Simulation summary

## sulvanite-type Cu3VTe4 [P-43m]
r²SCAN+rVV10 results
mean phonon frequency (Cu): 149 cm-1
mean phonon frequency (V): 261 cm-1
mean phonon frequency (Te): 122 cm-1

## SrPd5Sn2 [Immm, #71]
r2SCAN meta-GGA results
elastic constant (C11): 118 GPa
elastic constant (C12): 82.6 GPa
elastic constant (C13): 74.2 GPa
elastic constant (C22): 160 GPa
elastic constant (C23): 103 GPa
elastic constant (C33): 141 GPa

## BiIrO4 [P21/c, #14], (100) surface plane
r2SCAN meta-GGA results
work function: 4.92 eV

## MgNiF4 [Cmmm, #65]
r²SCAN+U results
calculated least direct gap: 5.26 eV

## NH4LiPO3F [P21/c, #14]
r²SCAN+rVV10 results
elastic constant (C46): -4.9 GPa

## CuGaSnSe4 [I-4, #82]
r2SCAN meta-GGA results
calculated Kane energy of the transition across the least direct gap: 1.49 eV

## TiNb3C2As2 [P3m1, #156]
r2SCAN meta-GGA results
mean Bader basin volume (Ti): 9.1 Å³
mean Bader basin volume (Nb): 12.5 Å³
mean Bader basin volume (C): 12.4 Å³
mean Bader basin volume (As): 20.6 Å³

## La3Al4Ge2 [P-62m]
SCAN+rVV10 results
formation energy: -0.65 eV/atom

## AgMo2O2(PO4)(P2O7) [P21/c, #14]
r²SCAN+U results
elastic constant (C44): 38.6 GPa
elastic constant (C55): 30.6 GPa
elastic constant (C66): 21.8 GPa
elastic constant (C15): 12.3 GPa
elastic constant (C25): 4.3 GPa
elastic constant (C35): 9.4 GPa

## Eu3Bi2S4F4 [I4/mmm, #139], two-dimensional (2D) nanosheet, 1 layer thick
rVV10 results
magnetic moment: 1.56 μB/atom

## CuGe2As3 [Cc, #9], (001) surface plane, CuGe2 termination above 3 As
r2SCAN meta-GGA results
work function: 4.59 eV

## VMoMn4 [C2, #5]
r²SCAN with spin–orbit coupling results
orbital moments (spins along b, V): -0.031 μB

## ScSe2 [C2/m, #12]
r2SCAN meta-GGA results
electron Frohlich coupling: 0.825
electron polaron binding: 28 meV
electron polaron mass: 0.58 m_e
hole Frohlich coupling: 0.797
hole polaron binding: 27 meV
hole polaron mass: 0.50 m_e

## MnFe2Pt2Pd5 [P4/mmm, #123]
PBEsol+DMFT results
calculated band gap: 0.00 eV

## Sc3RuAl2 [P4/mmm, #123]
r2SCAN meta-GGA results
absorption of a small sphere in water (400 to 700 nm): 12 μm²/μm³
absorption of a small sphere in water (700 to 1350 nm): 3.7 μm²/μm³

## Zr3TiS8 [R-3m]
HSE06 with spin–orbit coupling results
undoped Seebeck coefficient (a, 900 K): -169 μV/K
undoped Seebeck coefficient (c, 900 K): 386 μV/K

## K2Na6PdGa [P4/nmm, #129], nonmagnetic calculation
r2SCAN meta-GGA results
formation energy: -0.10 eV/atom

## SrCa2Cu2Si2 [R-3m, #166]
r2SCAN meta-GGA results
bulk modulus: 34 GPa

## Ga2SnI6 [R3], sheet, 4 layers
HSE06+D3 results
cleavage energy: 0.11 J/m2

## scheelite HfGeO4
evGW0 from r²SCAN results
least direct gap by evGW0: 7.24 eV

## HfPd8In2 [C2/m, #12]
r2SCAN meta-GGA results
mean interband ε2 from 800 to 2500 nm: 42

## TiTaGeC [P63mc, #186]
r2SCAN meta-GGA results
field gradient Vzz (C): 0.16 ×10²¹ V/m²
field gradient's asymmetry (C): 0.00

## AuAg2In [P-3m1], neutral In-on-Au antisite, 36-atom cell, from the pure elements
r2SCAN meta-GGA results
remark: doubtful
formation energy: -0.14 eV

## Sr2MgP2 [Ibam, #72]
r²SCAN+rVV10 results
elastic constant (C44): 27.3 GPa
elastic constant (C55): 34.0 GPa
elastic constant (C66): 28.3 GPa

## Cd4Al6MoO16 [I-43m, #217], electron self-trapping
r2SCAN meta-GGA results
remark: no self-trapped carrier was found
trapping energy: 0.00 eV

## Mn3Pt5 [P2/m, #10], -0.5% (001) biaxial strain
PBEsol+DMFT results
largest lasting moment of a d shell in the paramagnet: 3.806 μB
largest instantaneous moment of a d shell: 3.932 μB

## Cu3NbTeSe3 [R3m, #160]
r2SCAN meta-GGA results
electronic permittivity: 7.45
ionic permittivity: 0.29
refractive index: 2.73
birefringence: 0.048
reflectance below the gap: 0.215
electronic polarisability: 30.8 Å³ per formula unit

## Mg3Zn2Te5 [I-4m2, #119], +1.5% uniaxial strain parallel to [001]
r2SCAN meta-GGA results
mean transverse strain: -0.567 %

## P-3m1 La2O3(0001) on I-42d CaGeN2(110)
r²SCAN+rVV10 with HSE06 band edges results
valence offset (film less substrate): -1.25 eV
conduction offset (film less substrate): 0.02 eV

## Fe2TiO5 [C2/c, #15]
r²SCAN+U results
largest atomic moment: 3.84 μB
magnetisation: 0.00 T
lead of parallel spins over the best other order: -151 meV per magnetic atom

## LaYRh6B4 [Pmmm, #47]
r2SCAN meta-GGA results
mean Bader basin volume (La): 18.4 Å³
mean Bader basin volume (Y): 14.0 Å³
mean Bader basin volume (Rh): 16.0 Å³
mean Bader basin volume (B): 8.0 Å³

## Sr2PtAu [P21/m, #11]
r2SCAN meta-GGA results
electrons per atom (filled shells, Pt 5d): 9.5
band centre from the Fermi level (filled shells, Pt 5d): -2.56 eV
electrons per atom (filled shells, Au 5d): 9.8
band centre from the Fermi level (filled shells, Au 5d): -4.82 eV